Calculated properties

HSE06 predicts that 4H-silicon carbide (space group P6₃mc) has a conventional cell volume (Z = 4) of 82.24 Å³ and a volume per atom of 10.28 Å³.
PBEsol gives monoclinic Hg₃ZnS₃Se (space group Pm) a conventional cell volume of 195.7 Å³ and a number of formula units Z of 1.
PBEsol predicts that orthorhombic LiCuO (space group Cmme) has a conventional cell volume (Z = 4) of 145.6 Å³.
r2SCAN+rVV10 gives orthorhombic CsMnFeTe₃ (space group Imm2) a conventional cell volume (Z = 4) of 870.7 Å³.
PBE+U gives monoclinic Mn₄PbO₈ (space group C2/m) a conventional cell volume of 341.4 Å³ and a number of atoms in the cell of 26.
HISS predicts that orthorhombic Ba₃Al₂Ge₂ (space group Immm) has a conventional cell volume of 446.7 Å³ and a number of atoms in the cell of 14.
r2SCAN gives HfZr5O6 (space group P-62m) a conventional cell volume of 153.9 Å³ and a number of atoms in the cell of 12.
r2SCAN predicts that rhombohedral sodium nickel oxide has a conventional cell volume (hexagonal axes) of 116.4 Å³, a number of formula units Z of 3 and a volume per atom of 9.697 Å³.
GFN1-xTB (tight binding) predicts that trigonal TiMoS₂Se₂ (space group P3m1) (remark: doubtful: it relaxed to a cell whose proportions differ from the given one's by over 8%) has a conventional cell volume (Z = 1) of 111.4 Å³.
HSEsol predicts that orthorhombic Ag₃₁CuS₁₆ (space group Amm2) has a conventional cell volume of 1945 Å³, a number of atoms in the cell of 96 and a volume per atom of 20.26 Å³.
r2SCAN gives monoclinic InGa₂BSb₃P (space group Cm) a conventional cell volume (Z = 2) of 405.3 Å³ and a volume per atom of 25.33 Å³.
PET-OMat-S (machine-learned potential) gives triclinic KMgSbBr₅Cl (space group P1) a conventional cell volume of 319.8 Å³, a number of formula units Z of 1 and a volume per atom of 35.53 Å³.
r2SCAN+rVV10 gives orthorhombic TmNiSn (space group Pnma) a conventional cell volume of 230.5 Å³ and a number of atoms in the cell of 12.
LDA gives hexagonal NaClF₂ (space group P6₃/mmc) a conventional cell volume (8 atoms) of 123.6 Å³.
PBEsol gives Hf5ZrAl2N2 (space group Cm) a conventional cell volume of 329.0 Å³, a number of formula units Z of 2 and a volume per atom of 16.45 Å³.
r2SCAN+rVV10 gives hexagonal VPb₂ (space group P6₂22) (remark: not the ground state) a conventional cell volume of 219.5 Å³ and a number of formula units Z of 3.
PET-OMat-S (machine-learned potential) gives B2 NiMn a conventional cell volume of 24.71 Å³ and a number of formula units Z of 1.
PBEsol predicts that β-gallium nitride has a conventional cell volume of 92.43 Å³ and a number of formula units Z of 4.
HSE06 predicts that orthorhombic CuMnVO₄ (space group Cmcm) has a conventional cell volume of 327.3 Å³, a number of formula units Z of 4 and a volume per atom of 11.69 Å³.
r2SCAN+rVV10 gives hexagonal sodium diselenide (space group P6₃/mmc) a conventional cell volume of 197.7 Å³ and a number of formula units Z of 2.
PBE+D3(BJ) gives trigonal Pt₂S₃Se (space group P3m1) a conventional cell volume (6 atoms) of 114.8 Å³.
r2SCAN+U predicts that Co2(PO4)F (space group Cc) has a conventional cell volume of 710.4 Å³ and a number of atoms in the cell of 64.
r2SCAN predicts that tetragonal VMn₂Ga (space group P4/mmm) (remark: doubtful) has a conventional cell volume of 55.41 Å³ and a number of formula units Z of 1.
r2SCAN gives tetragonal Nb₂OsB₂ (space group P4/mnc) a conventional cell volume (Z = 4) of 238.8 Å³.
r2SCAN predicts that Sr5Ag2In (space group I4/mcm) has a conventional cell volume of 1175 Å³ and a number of atoms in the cell of 32.
HSE06+D3(BJ) gives monoclinic TeSePtS₆ (space group Cm) a conventional cell volume (Z = 2) of 379.7 Å³.
LDA predicts that trigonal GaAl₂P₃ (space group P3m1) has a conventional cell volume of 119.5 Å³ and a number of atoms in the cell of 6.
r2SCAN gives cubic LuCu₄In (space group F4̄3m) a conventional cell volume (24 atoms) of 360.0 Å³.
r2SCAN+U gives monoclinic Mn₃O₄F (space group C2/c) a conventional cell volume of 354.6 Å³ and a number of atoms in the cell of 32.
r2SCAN+rVV10 predicts that tetragonal Tl₇Ca₂Cd₁₂Te₉F₁₇ (space group P4̄m2) has a conventional cell volume of 1109 Å³ and a number of formula units Z of 1.
r2SCAN+D4 predicts that orthorhombic TiS₅ (space group Cmcm) has a conventional cell volume (Z = 4) of 490.6 Å³.
RPBE gives tetragonal HfNbN₂ (space group P4/mmm) a conventional cell volume of 45.99 Å³, a number of atoms in the cell of 4 and a volume per atom of 11.50 Å³.